First-principles data

Task: estimate the r²SCAN+U result for PbCuCo2F8 (Cmmm).
Answer: field gradient Vzz (Co) -9.13 ×10²¹ V/m², field gradient's asymmetry (Co) 0.16, quadrupole coupling size (Co) 92.7 MHz and highest NQR line (Co) 19.8 MHz

Task: estimate the r²SCAN+rVV10 result for SiNCl (Pca21).
Answer: field gradient Vzz (Si) 1.61 ×10²¹ V/m², field gradient's asymmetry (Si) 0.59, field gradient Vzz (N) -4.88 ×10²¹ V/m², field gradient's asymmetry (N) 0.06, quadrupole coupling size (N) 2.41 MHz and highest NQR line (N) 1.84 MHz

Task: estimate the r²SCAN+rVV10 result for C13H18N4S (P-1).
Answer: field gradient Vzz (S) 22.3 ×10²¹ V/m², field gradient's asymmetry (S) 0.57, quadrupole coupling size (S) 37.4 MHz and highest NQR line (S) 19.7 MHz

Q: What does r2SCAN meta-GGA give for MgPd2Sn (P4/mmm)?
A: The field gradient Vzz (Mg) is -0.88 ×10²¹ V/m², the field gradient's asymmetry (Mg) is 0.00, the quadrupole coupling size (Mg) is 4.23 MHz, the highest NQR line (Mg) is 1.27 MHz, the field gradient Vzz (Pd) is 2.95 ×10²¹ V/m² and the field gradient's asymmetry (Pd) is 0.40.

Q: What does r2SCAN meta-GGA give for TaNi4Ag (F-43m)?
A: The field gradient Vzz (Ta) is 0.00 ×10²¹ V/m², the field gradient Vzz (Ni) is -3.73 ×10²¹ V/m², the field gradient's asymmetry (Ni) is 0.00, the quadrupole coupling size (Ni) is 14.6 MHz, the highest NQR line (Ni) is 7.30 MHz and the field gradient Vzz (Ag) is 0.00 ×10²¹ V/m².

Task: estimate the r2SCAN meta-GGA result for CdZnSi2P4 (I-4).
Answer: field gradient Vzz (P) -5.25 ×10²¹ V/m² and field gradient's asymmetry (P) 0.88

Q: What does r2SCAN meta-GGA give for Mg3Zn9Al2 (Immm)?
A: The field gradient Vzz (Al) is 1.17 ×10²¹ V/m², the field gradient's asymmetry (Al) is 0.64, the quadrupole coupling size (Al) is 4.16 MHz and the highest NQR line (Al) is 1.17 MHz.

Q: What does r2SCAN meta-GGA give for Zr8FeGa2 (C2/m)?
A: The field gradient Vzz (Fe) is 8.45 ×10²¹ V/m², the field gradient's asymmetry (Fe) is 0.02, the field gradient Vzz (Ga) is 4.94 ×10²¹ V/m², the field gradient's asymmetry (Ga) is 0.54, the quadrupole coupling size (Ga) is 20.4 MHz and the highest NQR line (Ga) is 10.7 MHz.

Q: What does r2SCAN meta-GGA give for BaCaHg2F8 (I-4m2)?
A: The field gradient Vzz (Ba) is -1.13 ×10²¹ V/m², the field gradient's asymmetry (Ba) is 0.00, the quadrupole coupling size (Ba) is 6.46 MHz, the highest NQR line (Ba) is 3.23 MHz, the field gradient Vzz (Ca) is 0.82 ×10²¹ V/m² and the field gradient's asymmetry (Ca) is 0.00.

Q: What does r2SCAN meta-GGA give for CaLaZn4 (Imm2)?
A: The field gradient Vzz (Ca) is -1.06 ×10²¹ V/m², the field gradient's asymmetry (Ca) is 0.15, the quadrupole coupling size (Ca) is 1.05 MHz, the highest NQR line (Ca) is 0.224 MHz, the field gradient Vzz (La) is 7.51 ×10²¹ V/m² and the field gradient's asymmetry (La) is 0.62.

Q: What does r2SCAN meta-GGA give for TiTaP (Pnma)?
A: The field gradient Vzz (Ti) is -1.26 ×10²¹ V/m², the field gradient's asymmetry (Ti) is 0.70, the quadrupole coupling size (Ti) is 7.55 MHz, the highest NQR line (Ti) is 1.53 MHz, the field gradient Vzz (Ta) is -10.7 ×10²¹ V/m² and the field gradient's asymmetry (Ta) is 0.33.

Task: estimate the r2SCAN meta-GGA result for Cu7P (Fm-3m).
Answer: field gradient Vzz (P) 0.00 ×10²¹ V/m²

Q: What does r2SCAN meta-GGA give for Sc2Rh3Al (Cmmm)?
A: The field gradient Vzz (Sc) is -0.33 ×10²¹ V/m², the field gradient's asymmetry (Sc) is 0.90, the quadrupole coupling size (Sc) is 1.78 MHz, the highest NQR line (Sc) is 0.349 MHz, the field gradient Vzz (Al) is 1.02 ×10²¹ V/m² and the field gradient's asymmetry (Al) is 0.62.

Task: estimate the r2SCAN meta-GGA result for Ag6Au2Ga (C2/m).
Answer: field gradient Vzz (Ga) 3.97 ×10²¹ V/m², field gradient's asymmetry (Ga) 1, quadrupole coupling size (Ga) 16.4 MHz and highest NQR line (Ga) 9.47 MHz

Q: What does r2SCAN meta-GGA give for SrZn2Ga (Amm2)?
A: The field gradient Vzz (Ga) is 3.75 ×10²¹ V/m², the field gradient's asymmetry (Ga) is 0.68, the quadrupole coupling size (Ga) is 15.5 MHz and the highest NQR line (Ga) is 8.33 MHz.

Q: What does r2SCAN meta-GGA give for Pt2CdSi (Pmmn)?
A: The field gradient Vzz (Cd) is -8.22 ×10²¹ V/m², the field gradient's asymmetry (Cd) is 0.41, the field gradient Vzz (Si) is 1.50 ×10²¹ V/m² and the field gradient's asymmetry (Si) is 0.98.

Q: What does r2SCAN meta-GGA give for Pt2Cu2ZnGa2 (C2/m)?
A: The field gradient Vzz (Cu) is -2.62 ×10²¹ V/m², the field gradient's asymmetry (Cu) is 0.85, the quadrupole coupling size (Cu) is 13.9 MHz, the highest NQR line (Cu) is 7.77 MHz, the field gradient Vzz (Zn) is -4.30 ×10²¹ V/m² and the field gradient's asymmetry (Zn) is 0.72.

Task: estimate the r2SCAN meta-GGA result for BaMgCu2 (P63/mmc).
Answer: field gradient Vzz (Ba) -8.97 ×10²¹ V/m², field gradient's asymmetry (Ba) 0.00, quadrupole coupling size (Ba) 51.2 MHz, highest NQR line (Ba) 25.6 MHz, field gradient Vzz (Mg) 2.85 ×10²¹ V/m² and field gradient's asymmetry (Mg) 0.00

Q: What does r²SCAN+rVV10 give for SrLa6OsI12 (R-3)?
A: The field gradient Vzz (Sr) is -0.41 ×10²¹ V/m², the field gradient's asymmetry (Sr) is 0.00, the quadrupole coupling size (Sr) is 3.02 MHz, the highest NQR line (Sr) is 0.503 MHz, the field gradient Vzz (La) is -3.99 ×10²¹ V/m² and the field gradient's asymmetry (La) is 0.56.

Task: estimate the r2SCAN meta-GGA result for Pb2VO2(SeO3)2Cl (P21).
Answer: field gradient Vzz (V) -6.01 ×10²¹ V/m², field gradient's asymmetry (V) 0.68, quadrupole coupling size (V) 7.55 MHz, highest NQR line (V) 1.54 MHz, field gradient Vzz (Cl) -1.76 ×10²¹ V/m² and field gradient's asymmetry (Cl) 0.20

Task: estimate the r2SCAN meta-GGA result for Sc3TiP4 (Cmmm).
Answer: field gradient Vzz (Ti) 0.66 ×10²¹ V/m², field gradient's asymmetry (Ti) 0.30, quadrupole coupling size (Ti) 3.97 MHz and highest NQR line (Ti) 0.843 MHz

Task: estimate the r²SCAN+rVV10 result for Cs2LiAmAt6 (Fm-3m).
Answer: field gradient Vzz (Cs) 0.102 ×10²¹ V/m², field gradient's asymmetry (Cs) 0.07, quadrupole coupling size (Cs) 0.0085 MHz, highest NQR line (Cs) 0.0018 MHz, field gradient Vzz (Li) 0.00 ×10²¹ V/m² and field gradient Vzz (At) 34.3 ×10²¹ V/m²

Q: What does r2SCAN meta-GGA give for La2Rh4PtB4 (Fmmm)?
A: The field gradient Vzz (La) is -21.6 ×10²¹ V/m², the field gradient's asymmetry (La) is 0.84, the quadrupole coupling size (La) is 108 MHz, the highest NQR line (La) is 21.3 MHz and the field gradient Vzz (B) is 0.48 ×10²¹ V/m².

Q: What does r2SCAN meta-GGA give for CaAg2In2 (C2/m)?
A: The field gradient Vzz (In) is -10.7 ×10²¹ V/m², the field gradient's asymmetry (In) is 0.01, the quadrupole coupling size (In) is 200 MHz and the highest NQR line (In) is 33.4 MHz.